Simulation summary

According to r²SCAN with independent particles and HSE06's gap, CuZn2GaTe4 in I-42m, No. 121 has a spread of the onset of absorption between polarisations of 0.05 eV, an electronic permittivity by independent particles of 8.37, a limiting solar efficiency of a film 500 nm thick of 21.4 % and an absorption coefficient at 589 nm of 2.33 per μm.
In the lab, Sc2O3 (Ia-3) shows an electronic permittivity of 4 (from n squared). At the r²SCAN with independent particles and HSE06's gap level, cubic Sc2O3 (gap: HSE06, wavelength: 589, thickness: 500) shows a spread of the onset of absorption between polarisations of 0.00 eV, an absorption coefficient at 589 nm of 0.00 per μm, a limiting solar efficiency of a film 500 nm thick of 0.0 %, an electronic permittivity by independent particles of 3.91 and a Abbe number of 41.5.
According to r²SCAN+U with independent particles and r²SCAN+U's gap, CuNiMnO4 in Imma, No. 74 has a spread of the onset of absorption between polarisations of 0.09 eV, an electronic permittivity by independent particles of 7.86, an absorption coefficient at 589 nm of 5.12 per μm and a limiting solar efficiency of a film 30 nm thick of 8.91 %.
Experiment gives ZnS (phase not stated) an electronic permittivity of 5.13 (square of refractive index). At the r²SCAN with independent particles and G0W0's gap level, wurtzite ZnS in P63mc (gap: G0W0, wavelength: 193, thickness: 500) shows a spread of the onset of absorption between polarisations of 0.06 eV, an absorption coefficient at 193 nm of 82.28 per μm, a limiting solar efficiency of a film 500 nm thick of 0.5 %, an electronic permittivity by independent particles of 5.00 and a Abbe number of 22.5.